r2SCAN meta-GGA gives Ni1 Sr2 Zn2 in #12 a ΔE_hull of 55 meV atom⁻¹, an atomization energy per atom of 2.38 eV per atom, a N(E_F) of 0.68 per eV per atom, a Sommerfeld constant without mass enhancement of 8.05 mJ/(mol K²) and a D_calc of 4.70 g/cm3.

r2SCAN+rVV10 predicts that Pa1 Rb4 Se8 Y3 in #166 has a ΔE_hull of 20 meV atom⁻¹, an atomization energy per atom of 4.71 eV per atom, a N(E_F) of 0.40 per eV per atom, a Sommerfeld constant without mass enhancement of 15.2 mJ/(mol K²), a D_calc of 5.02 g/cm3 and a ΔH_f (incl. SOC) of -1.901 eV per atom.

r2SCAN meta-GGA predicts that Sc3Ni2Ag3 in P-62m has a ΔE_hull of 36 meV atom⁻¹, an atomization energy per atom of 4.09 eV per atom, a N(E_F) of 0.78 per eV per atom, a Sommerfeld constant without mass enhancement of 14.80 mJ/(mol K²) and a D_calc of 6.90 g/cm3.

r2SCAN meta-GGA predicts that In3 Pt1 Sc3 Sn2 in #189 has a ΔE_hull of 83 meV atom⁻¹, an atomization energy per atom of 4.12 eV per atom, a N(E_F) of 0.69 per eV per atom, a Sommerfeld constant without mass enhancement of 14.58 mJ/(mol K²), a D_calc of 7.58 g/cm3 and a ΔH_f (incl. SOC) of -0.616 eV per atom.

r2SCAN meta-GGA gives Y12Co5Ga in Immm a ΔE_hull of 8 meV atom⁻¹, an atomization energy per atom of 4.37 eV per atom, a N(E_F) of 0.63 per eV per atom, a Sommerfeld constant without mass enhancement of 26.6 mJ/(mol K²) and a D_calc of 5.40 g/cm3.

r2SCAN meta-GGA predicts that Ge2 La3 Pt4 in #12 has a ΔE_hull of 30 meV atom⁻¹, an atomization energy per atom of 5.86 eV per atom, a N(E_F) of 0.57 per eV per atom, a Sommerfeld constant without mass enhancement of 12.15 mJ/(mol K²), a D_calc of 10.82 g/cm3 and a ΔH_f (incl. SOC) of -1.140 eV per atom.

r2SCAN meta-GGA predicts that Mg2RhAg in P4/mmm has a ΔE_hull of 19 meV atom⁻¹, an atomization energy per atom of 3.30 eV per atom, a N(E_F) of 0.34 per eV per atom, a Sommerfeld constant without mass enhancement of 3.24 mJ/(mol K²) and a D_calc of 6.70 g/cm3.

r2SCAN+rVV10 predicts that Ag2 Te3 Y1 in #12 has a ΔE_hull of 78 meV atom⁻¹, an atomization energy per atom of 3.70 eV per atom, a N(E_F) of 0.44 per eV per atom, a Sommerfeld constant without mass enhancement of 6.30 mJ/(mol K²), a D_calc of 6.46 g/cm3 and a ΔH_f (incl. SOC) of -0.673 eV per atom.

r2SCAN meta-GGA predicts that SrIr2SiAs in I4mm has a ΔE_hull of 53 meV atom⁻¹, an atomization energy per atom of 5.53 eV per atom, a N(E_F) of 0.28 per eV per atom, a Sommerfeld constant without mass enhancement of 3.30 mJ/(mol K²), a D_calc of 10.33 g/cm3 and a ΔH_f (incl. SOC) of -0.793 eV per atom.

r2SCAN meta-GGA predicts that Ga2 Pt9 Rh1 in #123 has a ΔE_hull of 39 meV atom⁻¹, an atomization energy per atom of 5.48 eV per atom, a N(E_F) of 0.98 per eV per atom, a Sommerfeld constant without mass enhancement of 27.8 mJ/(mol K²), a D_calc of 18.48 g/cm3 and a ΔH_f (incl. SOC) of -0.274 eV per atom.

r2SCAN meta-GGA gives Ba5Ga2As in I4/mcm a ΔE_hull of 35 meV atom⁻¹, an atomization energy per atom of 2.98 eV per atom, a N(E_F) of 0.45 per eV per atom, a Sommerfeld constant without mass enhancement of 8.48 mJ/(mol K²) and a D_calc of 4.88 g/cm3.

r2SCAN meta-GGA gives YMg2Al in P4/mmm a ΔE_hull of 49 meV atom⁻¹, an atomization energy per atom of 3.01 eV per atom, a N(E_F) of 0.49 per eV per atom, a Sommerfeld constant without mass enhancement of 4.68 mJ/(mol K²) and a D_calc of 2.98 g/cm3.

r2SCAN meta-GGA predicts that Ag1 Ge4 Pt3 Sr2 in #115 has a ΔE_hull of 22 meV atom⁻¹, an atomization energy per atom of 4.63 eV per atom, a N(E_F) of 0.42 per eV per atom, a Sommerfeld constant without mass enhancement of 9.9 mJ/(mol K²), a D_calc of 9.59 g/cm3 and a ΔH_f (incl. SOC) of -0.712 eV per atom.

r2SCAN meta-GGA predicts that V7B4C4 in Immm has a ΔE_hull of 24 meV atom⁻¹, an atomization energy per atom of 6.57 eV per atom, a N(E_F) of 0.29 per eV per atom, a Sommerfeld constant without mass enhancement of 10.2 mJ/(mol K²) and a D_calc of 5.67 g/cm3.

r2SCAN meta-GGA gives Au2 Mg2 Y1 in #11 a ΔE_hull of 57 meV atom⁻¹, an atomization energy per atom of 3.52 eV per atom, a N(E_F) of 0.42 per eV per atom, a Sommerfeld constant without mass enhancement of 4.95 mJ/(mol K²), a D_calc of 8.40 g/cm3 and a ΔH_f (incl. SOC) of -0.666 eV per atom.

r2SCAN meta-GGA gives Ce3 La1 N6 Y2 in #12 a ΔE_hull of 23 meV atom⁻¹, an atomization energy per atom of 6.14 eV per atom, a N(E_F) of 0.54 per eV per atom, a Sommerfeld constant without mass enhancement of 15.2 mJ/(mol K²) and a D_calc of 7.04 g/cm3.